CaCu2Se3SiTe (Ama2) | B1WC (remark: doubtful: it includes the strain energy of another functional's geometry) | energy relative to the Cm order with 54% unlike pairs 12.20 meV/atom